Calculated properties

When CeCl4Na (space group P-1, no. 2) is calculated with r2SCAN+U, the other spins edge below the valence band top is 1.82 eV and the other spins edge above the conduction band bottom is 0.86 eV.

When Rb3UNp3S8 (space group R-3m) is calculated with r2SCAN+rVV10, the other spins edge below the valence band top is 2.25 eV and the other spins edge above the conduction band bottom is 0.99 eV.

When Co3La2O9Sr (space group P1, no. 1) is calculated with r2SCAN+U, the other spins edge below the valence band top is 0.06 eV and the other spins edge above the conduction band bottom is 0.63 eV.

When C4H14Cl2N2OV (space group C2/c, no. 15) is calculated with r2SCAN+rVV10, the other spins edge below the valence band top is 1.88 eV and the other spins edge above the conduction band bottom is 0.47 eV.

We ran r2SCAN+U on CeCl6CsRb2 (space group P2_1/c, no. 14) and found that its other spins edge below the valence band top is 2.24 eV and its other spins edge above the conduction band bottom is 0.83 eV.

When F6LiMnTl2 (space group I4/mmm, no. 139) is calculated with r2SCAN+U, the other spins edge below the valence band top is 0.15 eV and the other spins edge above the conduction band bottom is 2.09 eV.

When Ca2YNpN4 (space group P2/m) is calculated with r2SCAN meta-GGA, the other spins edge below the valence band top is 1.29 eV and the other spins edge above the conduction band bottom is 0.23 eV.

We ran r2SCAN+U on CuF8SrZn2 (space group Cmmm, no. 65) and found that its other spins edge below the valence band top is 0.40 eV and its other spins edge above the conduction band bottom is 1.69 eV.